{"compound": "La2SnO5", "space_group": "Pbam", "system": "electrons", "method": "HSE06 + SOC", "Seebeck coefficient (1e+18 cm⁻³ doping, 600 K) [μV/K]": -475, "Seebeck coefficient (1e+19 cm⁻³ doping, 600 K) [μV/K]": -281, "Seebeck coefficient (1e+20 cm⁻³ doping, 600 K) [μV/K]": -122}
{"compound": "Ag5BiSe4", "space_group": "Immm", "system": "holes", "method": "r2SCAN + SOC", "remark": "The undoped crystal's own electrons and holes change the coefficient by 10 μV/K or more up to 10¹⁹ per cm³ at 300 K, up to 10²⁰ at 600 K and up to 10²⁰ at 900 K, and the second set's often at heavier doping and lower temperature too. Those values, of which some even have their sign reversed, hang on the gap, and on giving electrons and holes the same relaxation time. r2SCAN usually makes a gap too narrow. HSE06 gives these bands a gap of 0.43 eV", "Seebeck coefficient (1e+18 cm⁻³ doping, 600 K) [μV/K]": -3, "Seebeck coefficient (1e+19 cm⁻³ doping, 600 K) [μV/K]": 23, "Seebeck coefficient (1e+20 cm⁻³ doping, 600 K) [μV/K]": 160, "Seebeck coefficient (1e+21 cm⁻³ doping, 600 K) [μV/K]": 60}
{"compound": "orthorhombic CsLi₂N₃H₆", "space_group": "Cmcm", "system": "mobile electrons", "method": "r2SCAN + SOC", "Seebeck coefficient (1e+18 cm⁻³ doping, 600 K) [μV/K]": -490, "Seebeck coefficient (1e+19 cm⁻³ doping, 600 K) [μV/K]": -294, "Seebeck coefficient (1e+20 cm⁻³ doping, 600 K) [μV/K]": -122}
{"compound": "monoclinic InScS₃", "space_group": "P2₁/m", "system": "mobile electrons", "method": "r2SCAN + SOC", "Seebeck coefficient (1e+18 cm⁻³ doping, 600 K) [μV/K]": -694, "Seebeck coefficient (1e+19 cm⁻³ doping, 600 K) [μV/K]": -496, "Seebeck coefficient (1e+20 cm⁻³ doping, 600 K) [μV/K]": -302, "Seebeck coefficient (1e+21 cm⁻³ doping, 600 K) [μV/K]": -128}
{"compound": "wolframite-type MgWO4", "space_group": "P2/c", "system": "electrons", "method": "HSE06 + SOC", "Seebeck coefficient (1e+18 cm⁻³ doping, 600 K) [μV/K]": -735, "Seebeck coefficient (1e+19 cm⁻³ doping, 600 K) [μV/K]": -537, "Seebeck coefficient (1e+20 cm⁻³ doping, 600 K) [μV/K]": -342, "Seebeck coefficient (1e+21 cm⁻³ doping, 600 K) [μV/K]": -168}
{"compound": "orthorhombic TaSr₂N₃", "space_group": "Cmc2₁", "system": "hole transport", "method": "r2SCAN + SOC", "Seebeck coefficient (1e+18 cm⁻³ doping, 600 K) [μV/K]": 782, "Seebeck coefficient (1e+19 cm⁻³ doping, 600 K) [μV/K]": 584, "Seebeck coefficient (1e+20 cm⁻³ doping, 600 K) [μV/K]": 387, "Seebeck coefficient (1e+21 cm⁻³ doping, 600 K) [μV/K]": 197}
{"compound": "hexagonal ZnBaOTe", "space_group": "P6₃mc", "system": "mobile electrons", "method": "r2SCAN + SOC", "Seebeck coefficient (1e+18 cm⁻³ doping, 600 K) [μV/K]": -512, "Seebeck coefficient (1e+19 cm⁻³ doping, 600 K) [μV/K]": -327, "Seebeck coefficient (1e+20 cm⁻³ doping, 600 K) [μV/K]": -189, "Seebeck coefficient (1e+21 cm⁻³ doping, 600 K) [μV/K]": -70}
{"compound": "rhombohedral AlAgS₂", "space_group": "R3̄m", "system": "mobile electrons", "method": "r2SCAN + SOC", "Seebeck coefficient (1e+18 cm⁻³ doping, 600 K) [μV/K]": -610, "Seebeck coefficient (1e+19 cm⁻³ doping, 600 K) [μV/K]": -413, "Seebeck coefficient (1e+20 cm⁻³ doping, 600 K) [μV/K]": -221, "Seebeck coefficient (1e+21 cm⁻³ doping, 600 K) [μV/K]": -73}
{"compound": "In4Te3", "space_group": "Pnnm", "system": "electrons", "method": "r2SCAN + SOC", "remark": "The undoped crystal's own electrons and holes change the coefficient by 10 μV/K or more up to 10¹⁸ per cm³ at 600 K and up to 10¹⁹ at 900 K, and the second set's often at heavier doping and lower temperature too. Those values hang on the gap, and on giving electrons and holes the same relaxation time. r2SCAN usually makes a gap too narrow. HSE06 gives these bands a gap of 0.44 eV", "Seebeck coefficient (1e+18 cm⁻³ doping, 600 K) [μV/K]": -277, "Seebeck coefficient (1e+19 cm⁻³ doping, 600 K) [μV/K]": -287, "Seebeck coefficient (1e+20 cm⁻³ doping, 600 K) [μV/K]": -171, "Seebeck coefficient (1e+21 cm⁻³ doping, 600 K) [μV/K]": -59}
{"compound": "2H delafossite AlCuO₂", "system": "mobile electrons", "method": "r2SCAN + SOC", "Seebeck coefficient (1e+18 cm⁻³ doping, 600 K) [μV/K]": -566, "Seebeck coefficient (1e+19 cm⁻³ doping, 600 K) [μV/K]": -369, "Seebeck coefficient (1e+20 cm⁻³ doping, 600 K) [μV/K]": -184}
{"compound": "GaAl3P4", "space_group": "P-43m", "system": "electrons", "method": "HSE06 + SOC", "Seebeck coefficient (1e+18 cm⁻³ doping, 600 K) [μV/K]": -582, "Seebeck coefficient (1e+19 cm⁻³ doping, 600 K) [μV/K]": -385, "Seebeck coefficient (1e+20 cm⁻³ doping, 600 K) [μV/K]": -196, "Seebeck coefficient (1e+21 cm⁻³ doping, 600 K) [μV/K]": -69}
{"compound": "CsCl-type BaS", "system": "hole transport", "method": "HSE06 + SOC", "Seebeck coefficient (1e+18 cm⁻³ doping, 600 K) [μV/K]": 691, "Seebeck coefficient (1e+19 cm⁻³ doping, 600 K) [μV/K]": 493, "Seebeck coefficient (1e+20 cm⁻³ doping, 600 K) [μV/K]": 300, "Seebeck coefficient (1e+21 cm⁻³ doping, 600 K) [μV/K]": 137}
{"compound": "LaCuOS", "space_group": "P4/nmm", "system": "electrons", "method": "r2SCAN + SOC", "Seebeck coefficient (1e+18 cm⁻³ doping, 600 K) [μV/K]": -561, "Seebeck coefficient (1e+19 cm⁻³ doping, 600 K) [μV/K]": -363, "Seebeck coefficient (1e+20 cm⁻³ doping, 600 K) [μV/K]": -173, "Seebeck coefficient (1e+21 cm⁻³ doping, 600 K) [μV/K]": -52}
{"compound": "rhombohedral Ge₃As₂Te₆", "space_group": "R3m", "system": "mobile electrons", "method": "HSE06 + SOC", "Seebeck coefficient (1e+18 cm⁻³ doping, 600 K) [μV/K]": 39, "Seebeck coefficient (1e+19 cm⁻³ doping, 600 K) [μV/K]": 37}
{"compound": "triclinic C₆H₆CdN₄O₄", "space_group": "P1̄", "system": "hole transport", "method": "HSE06 + SOC", "remark": "The holes are so heavy that they may hop rather than move in bands, which the calculation assumes", "Seebeck coefficient (1e+18 cm⁻³ doping, 600 K) [μV/K]": 728, "Seebeck coefficient (1e+19 cm⁻³ doping, 600 K) [μV/K]": 530, "Seebeck coefficient (1e+20 cm⁻³ doping, 600 K) [μV/K]": 331, "Seebeck coefficient (1e+21 cm⁻³ doping, 600 K) [μV/K]": 125}
{"compound": "tetragonal ZrGeO₄", "space_group": "I4₁/amd", "system": "mobile electrons", "method": "HSE06 + SOC", "Seebeck coefficient (1e+18 cm⁻³ doping, 600 K) [μV/K]": -560, "Seebeck coefficient (1e+19 cm⁻³ doping, 600 K) [μV/K]": -365, "Seebeck coefficient (1e+20 cm⁻³ doping, 600 K) [μV/K]": -191, "Seebeck coefficient (1e+21 cm⁻³ doping, 600 K) [μV/K]": -116}
{"compound": "orthorhombic BaSbO₄B", "space_group": "Pnma", "system": "mobile electrons", "method": "r2SCAN + SOC", "Seebeck coefficient (1e+18 cm⁻³ doping, 600 K) [μV/K]": -652, "Seebeck coefficient (1e+19 cm⁻³ doping, 600 K) [μV/K]": -455, "Seebeck coefficient (1e+20 cm⁻³ doping, 600 K) [μV/K]": -264, "Seebeck coefficient (1e+21 cm⁻³ doping, 600 K) [μV/K]": -117}
{"compound": "triclinic Na₂PdSe₂O₈", "space_group": "P1̄", "system": "mobile electrons", "method": "r2SCAN + SOC", "remark": "The electrons are so heavy that they may hop rather than move in bands, which the calculation assumes", "Seebeck coefficient (1e+18 cm⁻³ doping, 600 K) [μV/K]": -794, "Seebeck coefficient (1e+19 cm⁻³ doping, 600 K) [μV/K]": -596, "Seebeck coefficient (1e+20 cm⁻³ doping, 600 K) [μV/K]": -397, "Seebeck coefficient (1e+21 cm⁻³ doping, 600 K) [μV/K]": -196}
{"compound": "FePTe", "space_group": "P21/c", "system": "electrons", "method": "r2SCAN + SOC", "remark": "The undoped crystal's own electrons and holes change the coefficient by 10 μV/K or more up to 10¹⁹ per cm³ at 900 K, and the second set's often at heavier doping and lower temperature too. Those values hang on the gap, and on giving electrons and holes the same relaxation time. r2SCAN usually makes a gap too narrow", "Seebeck coefficient (1e+18 cm⁻³ doping, 600 K) [μV/K]": -820, "Seebeck coefficient (1e+19 cm⁻³ doping, 600 K) [μV/K]": -624, "Seebeck coefficient (1e+20 cm⁻³ doping, 600 K) [μV/K]": -426, "Seebeck coefficient (1e+21 cm⁻³ doping, 600 K) [μV/K]": -232}
{"compound": "tetragonal CuSmP₂", "space_group": "I4/mmm", "system": "hole transport", "method": "HSE06 hybrid DFT", "Seebeck coefficient (1e+18 cm⁻³ doping, 600 K) [μV/K]": -3, "Seebeck coefficient (1e+19 cm⁻³ doping, 600 K) [μV/K]": -3, "Seebeck coefficient (1e+20 cm⁻³ doping, 600 K) [μV/K]": -4, "Seebeck coefficient (1e+21 cm⁻³ doping, 600 K) [μV/K]": -15}
{"compound": "NH4La(SO4)2", "space_group": "P21/m", "system": "electrons", "method": "HSE06 + SOC", "Seebeck coefficient (1e+18 cm⁻³ doping, 600 K) [μV/K]": -750, "Seebeck coefficient (1e+19 cm⁻³ doping, 600 K) [μV/K]": -552}
{"compound": "orthorhombic K₃NO₄", "space_group": "Pnma", "system": "mobile electrons", "method": "r2SCAN + SOC", "Seebeck coefficient (1e+18 cm⁻³ doping, 600 K) [μV/K]": -513, "Seebeck coefficient (1e+19 cm⁻³ doping, 600 K) [μV/K]": -317, "Seebeck coefficient (1e+20 cm⁻³ doping, 600 K) [μV/K]": -139}
{"compound": "tetragonal Ba₅Sb₂O₂", "space_group": "P4/mmm", "system": "hole transport", "method": "r2SCAN + SOC", "remark": "The undoped crystal's own electrons and holes change the coefficient by 10 μV/K or more up to 10¹⁸ per cm³ at 600 K and up to 10¹⁹ at 900 K, and the second set's often at heavier doping and lower temperature too. Those values hang on the gap, and on giving electrons and holes the same relaxation time. r2SCAN usually makes a gap too narrow. HSE06 gives these bands a gap of 0.68 eV", "Seebeck coefficient (1e+18 cm⁻³ doping, 600 K) [μV/K]": 419, "Seebeck coefficient (1e+19 cm⁻³ doping, 600 K) [μV/K]": 268, "Seebeck coefficient (1e+20 cm⁻³ doping, 600 K) [μV/K]": 128, "Seebeck coefficient (1e+21 cm⁻³ doping, 600 K) [μV/K]": 46}
{"compound": "Sc2Ir5SiB2", "space_group": "P4/mbm", "system": "electrons", "method": "r2SCAN + SOC", "remark": "The undoped crystal's own electrons and holes change the coefficient by 10 μV/K or more up to 10²¹ per cm³ at 300 K, up to 10²¹ at 600 K and up to 10²¹ at 900 K, and the second set's often at heavier doping and lower temperature too. Those values hang on the overlap, and on giving electrons and holes the same relaxation time. r2SCAN can close a real gap. HSE06 gives these bands no gap", "Seebeck coefficient (1e+18 cm⁻³ doping, 600 K) [μV/K]": -38, "Seebeck coefficient (1e+19 cm⁻³ doping, 600 K) [μV/K]": -38, "Seebeck coefficient (1e+20 cm⁻³ doping, 600 K) [μV/K]": -37, "Seebeck coefficient (1e+21 cm⁻³ doping, 600 K) [μV/K]": -29}
{"compound": "rhombohedral AlSiP", "space_group": "R3m", "system": "mobile electrons", "method": "r2SCAN + SOC", "Seebeck coefficient (1e+18 cm⁻³ doping, 600 K) [μV/K]": -651, "Seebeck coefficient (1e+19 cm⁻³ doping, 600 K) [μV/K]": -453, "Seebeck coefficient (1e+20 cm⁻³ doping, 600 K) [μV/K]": -259, "Seebeck coefficient (1e+21 cm⁻³ doping, 600 K) [μV/K]": -85}
{"compound": "monoclinic YLiKF₅", "space_group": "P2₁/c", "system": "mobile electrons", "method": "r2SCAN + SOC", "Seebeck coefficient (1e+18 cm⁻³ doping, 600 K) [μV/K]": -530, "Seebeck coefficient (1e+19 cm⁻³ doping, 600 K) [μV/K]": -333, "Seebeck coefficient (1e+20 cm⁻³ doping, 600 K) [μV/K]": -153}
{"compound": "Sc2GaF9", "space_group": "P-3m1", "system": "electrons", "method": "HSE06 + SOC", "remark": "The electrons are so heavy that they may hop rather than move in bands, which the calculation assumes", "Seebeck coefficient (1e+18 cm⁻³ doping, 600 K) [μV/K]": -894, "Seebeck coefficient (1e+19 cm⁻³ doping, 600 K) [μV/K]": -695, "Seebeck coefficient (1e+20 cm⁻³ doping, 600 K) [μV/K]": -497, "Seebeck coefficient (1e+21 cm⁻³ doping, 600 K) [μV/K]": -298}
{"compound": "orthorhombic HfAs₂", "space_group": "Pnma", "system": "mobile electrons", "method": "r2SCAN + SOC", "remark": "The undoped crystal's own electrons and holes change the coefficient by 10 μV/K or more up to 10²¹ per cm³ at 300 K, up to 10²¹ at 600 K and up to 10²¹ at 900 K, and the second set's often at heavier doping and lower temperature too. Those values hang on the overlap, and on giving electrons and holes the same relaxation time. r2SCAN can close a real gap", "Seebeck coefficient (1e+18 cm⁻³ doping, 600 K) [μV/K]": -12, "Seebeck coefficient (1e+19 cm⁻³ doping, 600 K) [μV/K]": -13, "Seebeck coefficient (1e+20 cm⁻³ doping, 600 K) [μV/K]": -19, "Seebeck coefficient (1e+21 cm⁻³ doping, 600 K) [μV/K]": -37}
{"compound": "monoclinic C₇H₇CaNO₆", "space_group": "C2/c", "system": "hole transport", "method": "r2SCAN + SOC", "remark": "The holes are so heavy that they may hop rather than move in bands, which the calculation assumes", "Seebeck coefficient (1e+18 cm⁻³ doping, 600 K) [μV/K]": 799, "Seebeck coefficient (1e+19 cm⁻³ doping, 600 K) [μV/K]": 601, "Seebeck coefficient (1e+20 cm⁻³ doping, 600 K) [μV/K]": 402, "Seebeck coefficient (1e+21 cm⁻³ doping, 600 K) [μV/K]": 204}
{"compound": "hexagonal ZnTe", "space_group": "P6₄22", "system": "hole transport", "method": "r2SCAN + SOC", "remark": "The undoped crystal's own electrons and holes change the coefficient by 10 μV/K or more up to 10¹⁸ per cm³ at 900 K, and the second set's often at heavier doping and lower temperature too. Those values hang on the gap, and on giving electrons and holes the same relaxation time. r2SCAN usually makes a gap too narrow. HSE06 gives these bands a gap of 1.28 eV", "Seebeck coefficient (1e+18 cm⁻³ doping, 600 K) [μV/K]": 525, "Seebeck coefficient (1e+19 cm⁻³ doping, 600 K) [μV/K]": 328, "Seebeck coefficient (1e+20 cm⁻³ doping, 600 K) [μV/K]": 148}
{"compound": "SrCa3S4", "space_group": "Cmmm", "system": "electrons", "method": "HSE06 + SOC", "Seebeck coefficient (1e+18 cm⁻³ doping, 600 K) [μV/K]": -587, "Seebeck coefficient (1e+19 cm⁻³ doping, 600 K) [μV/K]": -389, "Seebeck coefficient (1e+20 cm⁻³ doping, 600 K) [μV/K]": -200, "Seebeck coefficient (1e+21 cm⁻³ doping, 600 K) [μV/K]": -62}
{"compound": "orthorhombic TaInZn₂N₄", "space_group": "Pmn2₁", "system": "mobile electrons", "method": "HSE06 + SOC", "Seebeck coefficient (1e+18 cm⁻³ doping, 600 K) [μV/K]": -504, "Seebeck coefficient (1e+19 cm⁻³ doping, 600 K) [μV/K]": -308, "Seebeck coefficient (1e+20 cm⁻³ doping, 600 K) [μV/K]": -131}